Simulation summary

Formula & Space group & Case & Functional & Remark & Result \\
\hline
AgZnAsO$_{4}$ & I$\bar{4}$ & hole carriers & r2SCAN + spin-orbit coupling & - & absolute Seebeck coefficient S(T = 300 K) at doping level N = 1e+18 cm⁻³ 741 uV/K; absolute Seebeck coefficient S(T = 300 K) at doping level N = 1e+19 cm⁻³ 543 uV/K; absolute Seebeck coefficient S(T = 300 K) at doping level N = 1e+20 cm⁻³ 346 uV/K; absolute Seebeck coefficient S(T = 300 K) at doping level N = 1e+21 cm⁻³ 158 uV/K \\
PON & Cc & negative charge carriers (e⁻) & HSE06 + spin-orbit coupling & - & absolute Seebeck coefficient S(T = 300 K) at doping level N = 1e+18 cm⁻³ -501 uV/K; absolute Seebeck coefficient S(T = 300 K) at doping level N = 1e+19 cm⁻³ -306 uV/K; absolute Seebeck coefficient S(T = 300 K) at doping level N = 1e+20 cm⁻³ -130 uV/K; absolute Seebeck coefficient S(T = 300 K) at doping level N = 1e+21 cm⁻³ -37 uV/K \\
Ba$_{9}$Ge$_{4}$O & I4/m & negative charge carriers (e⁻) & HSE06 + spin-orbit coupling & - & absolute Seebeck coefficient S(T = 300 K) at doping level N = 1e+18 cm⁻³ -295 uV/K; absolute Seebeck coefficient S(T = 300 K) at doping level N = 1e+19 cm⁻³ -154 uV/K; absolute Seebeck coefficient S(T = 300 K) at doping level N = 1e+20 cm⁻³ -86 uV/K; absolute Seebeck coefficient S(T = 300 K) at doping level N = 1e+21 cm⁻³ -28 uV/K \\
TeSe2 & R-3m & holes & HSE06 + spin-orbit coupling & - & absolute Seebeck coefficient S(T = 300 K) at doping level N = 1e+18 cm⁻³ 575 uV/K; absolute Seebeck coefficient S(T = 300 K) at doping level N = 1e+19 cm⁻³ 380 uV/K; absolute Seebeck coefficient S(T = 300 K) at doping level N = 1e+20 cm⁻³ 185 uV/K; absolute Seebeck coefficient S(T = 300 K) at doping level N = 1e+21 cm⁻³ 40 uV/K \\
SrTiV$_{2}$O$_{8}$ & C2/m & negative charge carriers (e⁻) & HSE06 + spin-orbit coupling & - & absolute Seebeck coefficient S(T = 300 K) at doping level N = 1e+18 cm⁻³ -551 uV/K; absolute Seebeck coefficient S(T = 300 K) at doping level N = 1e+19 cm⁻³ -355 uV/K; absolute Seebeck coefficient S(T = 300 K) at doping level N = 1e+20 cm⁻³ -171 uV/K; absolute Seebeck coefficient S(T = 300 K) at doping level N = 1e+21 cm⁻³ -34 uV/K \\
AlGeTe$_{3}$ & P$\bar{3}$1m & negative charge carriers (e⁻) & r2SCAN + spin-orbit coupling & The undoped crystal's own electrons and holes change the coefficient by 10 μV/K or more up to 10¹⁸ per cm³ at 900 K, and the second set's often at heavier doping and lower temperature too. Those values hang on the gap, and on giving electrons and holes the same relaxation time. r2SCAN usually makes a gap too narrow. HSE06 gives these bands a gap of 1.39 eV & absolute Seebeck coefficient S(T = 300 K) at doping level N = 1e+18 cm⁻³ -513 uV/K; absolute Seebeck coefficient S(T = 300 K) at doping level N = 1e+19 cm⁻³ -322 uV/K; absolute Seebeck coefficient S(T = 300 K) at doping level N = 1e+20 cm⁻³ -175 uV/K; absolute Seebeck coefficient S(T = 300 K) at doping level N = 1e+21 cm⁻³ -64 uV/K \\
MgZrO3 & R-3 & electrons & r2SCAN + spin-orbit coupling & - & absolute Seebeck coefficient S(T = 300 K) at doping level N = 1e+18 cm⁻³ -797 uV/K; absolute Seebeck coefficient S(T = 300 K) at doping level N = 1e+19 cm⁻³ -599 uV/K; absolute Seebeck coefficient S(T = 300 K) at doping level N = 1e+20 cm⁻³ -400 uV/K; absolute Seebeck coefficient S(T = 300 K) at doping level N = 1e+21 cm⁻³ -201 uV/K \\
WZ GaAs & - & negative charge carriers (e⁻) & r2SCAN + spin-orbit coupling & - & absolute Seebeck coefficient S(T = 300 K) at doping level N = 1e+18 cm⁻³ -172 uV/K; absolute Seebeck coefficient S(T = 300 K) at doping level N = 1e+19 cm⁻³ -106 uV/K; absolute Seebeck coefficient S(T = 300 K) at doping level N = 1e+20 cm⁻³ -63 uV/K \\
inverse spinel MgGa$_{2}$O$_{4}$ & Imma & negative charge carriers (e⁻) & HSE06 + spin-orbit coupling & - & absolute Seebeck coefficient S(T = 300 K) at doping level N = 1e+18 cm⁻³ -335 uV/K; absolute Seebeck coefficient S(T = 300 K) at doping level N = 1e+19 cm⁻³ -153 uV/K; absolute Seebeck coefficient S(T = 300 K) at doping level N = 1e+20 cm⁻³ -42 uV/K \\
RuSi4P4 & P1 & holes & HSE06 + spin-orbit coupling & - & absolute Seebeck coefficient S(T = 300 K) at doping level N = 1e+18 cm⁻³ 606 uV/K; absolute Seebeck coefficient S(T = 300 K) at doping level N = 1e+19 cm⁻³ 410 uV/K; absolute Seebeck coefficient S(T = 300 K) at doping level N = 1e+20 cm⁻³ 225 uV/K; absolute Seebeck coefficient S(T = 300 K) at doping level N = 1e+21 cm⁻³ 75 uV/K \\
AgTaWO$_{6}$ & R3 & hole carriers & HSE06 + spin-orbit coupling & - & absolute Seebeck coefficient S(T = 300 K) at doping level N = 1e+18 cm⁻³ 759 uV/K; absolute Seebeck coefficient S(T = 300 K) at doping level N = 1e+19 cm⁻³ 561 uV/K; absolute Seebeck coefficient S(T = 300 K) at doping level N = 1e+20 cm⁻³ 363 uV/K; absolute Seebeck coefficient S(T = 300 K) at doping level N = 1e+21 cm⁻³ 168 uV/K \\
GaAlAsP & R3m & hole carriers & r2SCAN + spin-orbit coupling & - & absolute Seebeck coefficient S(T = 300 K) at doping level N = 1e+18 cm⁻³ 464 uV/K; absolute Seebeck coefficient S(T = 300 K) at doping level N = 1e+19 cm⁻³ 279 uV/K; absolute Seebeck coefficient S(T = 300 K) at doping level N = 1e+20 cm⁻³ 135 uV/K; absolute Seebeck coefficient S(T = 300 K) at doping level N = 1e+21 cm⁻³ 51 uV/K \\
BaGa$_{2}$SiS$_{6}$ & P1 & hole carriers & r2SCAN + spin-orbit coupling & - & absolute Seebeck coefficient S(T = 300 K) at doping level N = 1e+18 cm⁻³ 701 uV/K; absolute Seebeck coefficient S(T = 300 K) at doping level N = 1e+19 cm⁻³ 503 uV/K; absolute Seebeck coefficient S(T = 300 K) at doping level N = 1e+20 cm⁻³ 308 uV/K; absolute Seebeck coefficient S(T = 300 K) at doping level N = 1e+21 cm⁻³ 126 uV/K \\
Hf2N2S & Immm & holes & HSE06 + spin-orbit coupling & - & absolute Seebeck coefficient S(T = 300 K) at doping level N = 1e+18 cm⁻³ 477 uV/K; absolute Seebeck coefficient S(T = 300 K) at doping level N = 1e+19 cm⁻³ 284 uV/K; absolute Seebeck coefficient S(T = 300 K) at doping level N = 1e+20 cm⁻³ 121 uV/K; absolute Seebeck coefficient S(T = 300 K) at doping level N = 1e+21 cm⁻³ 21 uV/K \\
orthorhombic perovskite YGaO$_{3}$ & - & hole carriers & HSE06 + spin-orbit coupling & - & absolute Seebeck coefficient S(T = 300 K) at doping level N = 1e+18 cm⁻³ 687 uV/K; absolute Seebeck coefficient S(T = 300 K) at doping level N = 1e+19 cm⁻³ 490 uV/K; absolute Seebeck coefficient S(T = 300 K) at doping level N = 1e+20 cm⁻³ 304 uV/K; absolute Seebeck coefficient S(T = 300 K) at doping level N = 1e+21 cm⁻³ 170 uV/K \\
LiBa$_{2}$ReN$_{4}$ & P2$_{1}$/m & hole carriers & r2SCAN + spin-orbit coupling & - & absolute Seebeck coefficient S(T = 300 K) at doping level N = 1e+18 cm⁻³ 723 uV/K; absolute Seebeck coefficient S(T = 300 K) at doping level N = 1e+19 cm⁻³ 525 uV/K; absolute Seebeck coefficient S(T = 300 K) at doping level N = 1e+20 cm⁻³ 327 uV/K; absolute Seebeck coefficient S(T = 300 K) at doping level N = 1e+21 cm⁻³ 134 uV/K \\
Ag$_{2}$CdGeTe$_{2}$Se$_{2}$ & C2 & negative charge carriers (e⁻) & r2SCAN + spin-orbit coupling & The undoped crystal's own electrons and holes change the coefficient by 10 μV/K or more up to 10¹⁸ per cm³ at 600 K and up to 10¹⁹ at 900 K, and the second set's often at heavier doping and lower temperature too. Those values hang on the gap, and on giving electrons and holes the same relaxation time. r2SCAN usually makes a gap too narrow. HSE06 gives these bands a gap of 0.67 eV & absolute Seebeck coefficient S(T = 300 K) at doping level N = 1e+18 cm⁻³ -182 uV/K; absolute Seebeck coefficient S(T = 300 K) at doping level N = 1e+19 cm⁻³ -62 uV/K; absolute Seebeck coefficient S(T = 300 K) at doping level N = 1e+20 cm⁻³ -53 uV/K \\
PrAgPb & P63mc & electrons & r2SCAN + spin-orbit coupling & The undoped crystal's own electrons and holes change the coefficient by 10 μV/K or more up to 10²¹ per cm³ at 300 K, up to 10²¹ at 600 K and up to 10²¹ at 900 K, and the second set's often at heavier doping and lower temperature too. Those values hang on the overlap, and on giving electrons and holes the same relaxation time. r2SCAN can close a real gap. In the DFT code and without spin-orbit coupling, HSE06 gives these bands no gap & absolute Seebeck coefficient S(T = 300 K) at doping level N = 1e+18 cm⁻³ -23 uV/K; absolute Seebeck coefficient S(T = 300 K) at doping level N = 1e+19 cm⁻³ -24 uV/K; absolute Seebeck coefficient S(T = 300 K) at doping level N = 1e+20 cm⁻³ -25 uV/K; absolute Seebeck coefficient S(T = 300 K) at doping level N = 1e+21 cm⁻³ -27 uV/K \\
CaGaSbO$_{5}$ & C2/c & negative charge carriers (e⁻) & HSE06 + spin-orbit coupling & - & absolute Seebeck coefficient S(T = 300 K) at doping level N = 1e+18 cm⁻³ -362 uV/K; absolute Seebeck coefficient S(T = 300 K) at doping level N = 1e+19 cm⁻³ -175 uV/K; absolute Seebeck coefficient S(T = 300 K) at doping level N = 1e+20 cm⁻³ -51 uV/K \\
SrBiO$_{3}$ & C2/c & hole carriers & r2SCAN + spin-orbit coupling & The undoped crystal's own electrons and holes change the coefficient by 10 μV/K or more up to 10¹⁸ per cm³ at 600 K and up to 10¹⁹ at 900 K, and the second set's often at heavier doping and lower temperature too. Those values, of which some even have their sign reversed, hang on the gap, and on giving electrons and holes the same relaxation time. r2SCAN usually makes a gap too narrow. HSE06 gives these bands a gap of 1.29 eV & absolute Seebeck coefficient S(T = 300 K) at doping level N = 1e+18 cm⁻³ 675 uV/K; absolute Seebeck coefficient S(T = 300 K) at doping level N = 1e+19 cm⁻³ 477 uV/K; absolute Seebeck coefficient S(T = 300 K) at doping level N = 1e+20 cm⁻³ 279 uV/K; absolute Seebeck coefficient S(T = 300 K) at doping level N = 1e+21 cm⁻³ 87 uV/K \\
Ba$_{3}$Si$_{2}$B$_{6}$O$_{16}$ & P$\bar{1}$ & hole carriers & HSE06 + spin-orbit coupling & The holes are so heavy that they may hop rather than move in bands, which the calculation assumes & absolute Seebeck coefficient S(T = 300 K) at doping level N = 1e+18 cm⁻³ 754 uV/K; absolute Seebeck coefficient S(T = 300 K) at doping level N = 1e+19 cm⁻³ 556 uV/K; absolute Seebeck coefficient S(T = 300 K) at doping level N = 1e+20 cm⁻³ 358 uV/K; absolute Seebeck coefficient S(T = 300 K) at doping level N = 1e+21 cm⁻³ 169 uV/K \\
BeSiP$_{2}$ & I$\bar{4}$2d & hole carriers & r2SCAN + spin-orbit coupling & - & absolute Seebeck coefficient S(T = 300 K) at doping level N = 1e+18 cm⁻³ 543 uV/K; absolute Seebeck coefficient S(T = 300 K) at doping level N = 1e+19 cm⁻³ 348 uV/K; absolute Seebeck coefficient S(T = 300 K) at doping level N = 1e+20 cm⁻³ 170 uV/K; absolute Seebeck coefficient S(T = 300 K) at doping level N = 1e+21 cm⁻³ 47 uV/K \\
C$_{2}$H$_{9}$NO$_{6}$P$_{2}$ & P$\bar{1}$ & negative charge carriers (e⁻) & r2SCAN + spin-orbit coupling & - & absolute Seebeck coefficient S(T = 300 K) at doping level N = 1e+18 cm⁻³ -459 uV/K; absolute Seebeck coefficient S(T = 300 K) at doping level N = 1e+19 cm⁻³ -265 uV/K; absolute Seebeck coefficient S(T = 300 K) at doping level N = 1e+20 cm⁻³ -102 uV/K; absolute Seebeck coefficient S(T = 300 K) at doping level N = 1e+21 cm⁻³ -21 uV/K \\
Mg3Nb2O8 & Cmce & holes & HSE06 + spin-orbit coupling & - & absolute Seebeck coefficient S(T = 300 K) at doping level N = 1e+18 cm⁻³ 729 uV/K; absolute Seebeck coefficient S(T = 300 K) at doping level N = 1e+19 cm⁻³ 531 uV/K; absolute Seebeck coefficient S(T = 300 K) at doping level N = 1e+20 cm⁻³ 334 uV/K; absolute Seebeck coefficient S(T = 300 K) at doping level N = 1e+21 cm⁻³ 148 uV/K \\
Ru$_{4}$Al$_{3}$B$_{2}$ & P4/mmm & negative charge carriers (e⁻) & r2SCAN + spin-orbit coupling & The undoped crystal's own electrons and holes change the coefficient by 10 μV/K or more up to 10²¹ per cm³ at 300 K, up to 10²¹ at 600 K and up to 10²¹ at 900 K, and the second set's often at heavier doping and lower temperature too. Those values, of which some even have their sign reversed, hang on the overlap, and on giving electrons and holes the same relaxation time. r2SCAN can close a real gap. HSE06 gives these bands no gap & absolute Seebeck coefficient S(T = 300 K) at doping level N = 1e+18 cm⁻³ 0 uV/K; absolute Seebeck coefficient S(T = 300 K) at doping level N = 1e+19 cm⁻³ 0 uV/K; absolute Seebeck coefficient S(T = 300 K) at doping level N = 1e+20 cm⁻³ 0 uV/K; absolute Seebeck coefficient S(T = 300 K) at doping level N = 1e+21 cm⁻³ 2 uV/K \\
SrBi2B4O10 & P-1 & electrons & HSE06 + spin-orbit coupling & The electrons are so heavy that they may hop rather than move in bands, which the calculation assumes & absolute Seebeck coefficient S(T = 300 K) at doping level N = 1e+18 cm⁻³ -686 uV/K; absolute Seebeck coefficient S(T = 300 K) at doping level N = 1e+19 cm⁻³ -488 uV/K; absolute Seebeck coefficient S(T = 300 K) at doping level N = 1e+20 cm⁻³ -290 uV/K; absolute Seebeck coefficient S(T = 300 K) at doping level N = 1e+21 cm⁻³ -90 uV/K \\
HgAsP & P3m1 & negative charge carriers (e⁻) & HSE06 + spin-orbit coupling & - & absolute Seebeck coefficient S(T = 300 K) at doping level N = 1e+18 cm⁻³ -410 uV/K; absolute Seebeck coefficient S(T = 300 K) at doping level N = 1e+19 cm⁻³ -219 uV/K; absolute Seebeck coefficient S(T = 300 K) at doping level N = 1e+20 cm⁻³ -72 uV/K; absolute Seebeck coefficient S(T = 300 K) at doping level N = 1e+21 cm⁻³ -31 uV/K \\
In(TeO$_{3}$)Cl & P2$_{1}$/c & negative charge carriers (e⁻) & r2SCAN + spin-orbit coupling & - & absolute Seebeck coefficient S(T = 300 K) at doping level N = 1e+18 cm⁻³ -557 uV/K; absolute Seebeck coefficient S(T = 300 K) at doping level N = 1e+19 cm⁻³ -362 uV/K; absolute Seebeck coefficient S(T = 300 K) at doping level N = 1e+20 cm⁻³ -190 uV/K; absolute Seebeck coefficient S(T = 300 K) at doping level N = 1e+21 cm⁻³ -84 uV/K \\
ZnV$_{2}$O$_{6}$ & Pbcn & hole carriers & HSE06 + spin-orbit coupling & - & absolute Seebeck coefficient S(T = 300 K) at doping level N = 1e+18 cm⁻³ 720 uV/K; absolute Seebeck coefficient S(T = 300 K) at doping level N = 1e+19 cm⁻³ 522 uV/K; absolute Seebeck coefficient S(T = 300 K) at doping level N = 1e+20 cm⁻³ 327 uV/K; absolute Seebeck coefficient S(T = 300 K) at doping level N = 1e+21 cm⁻³ 157 uV/K \\
BaWTeO$_{5}$F$_{2}$ & P2$_{1}$/c & hole carriers & HSE06 + spin-orbit coupling & - & absolute Seebeck coefficient S(T = 300 K) at doping level N = 1e+18 cm⁻³ 606 uV/K; absolute Seebeck coefficient S(T = 300 K) at doping level N = 1e+19 cm⁻³ 409 uV/K; absolute Seebeck coefficient S(T = 300 K) at doping level N = 1e+20 cm⁻³ 218 uV/K; absolute Seebeck coefficient S(T = 300 K) at doping level N = 1e+21 cm⁻³ 55 uV/K \\
As$_{2}$S$_{5}$ & Fdd2 & hole carriers & r2SCAN + spin-orbit coupling & - & absolute Seebeck coefficient S(T = 300 K) at doping level N = 1e+18 cm⁻³ 623 uV/K; absolute Seebeck coefficient S(T = 300 K) at doping level N = 1e+19 cm⁻³ 425 uV/K; absolute Seebeck coefficient S(T = 300 K) at doping level N = 1e+20 cm⁻³ 232 uV/K; absolute Seebeck coefficient S(T = 300 K) at doping level N = 1e+21 cm⁻³ 83 uV/K \\
Mg$_{2}$P$_{2}$Se$_{6}$ & R$\bar{3}$ & negative charge carriers (e⁻) & HSE06 + spin-orbit coupling & - & absolute Seebeck coefficient S(T = 300 K) at doping level N = 1e+18 cm⁻³ -589 uV/K; absolute Seebeck coefficient S(T = 300 K) at doping level N = 1e+19 cm⁻³ -391 uV/K; absolute Seebeck coefficient S(T = 300 K) at doping level N = 1e+20 cm⁻³ -194 uV/K; absolute Seebeck coefficient S(T = 300 K) at doping level N = 1e+21 cm⁻³ -49 uV/K \\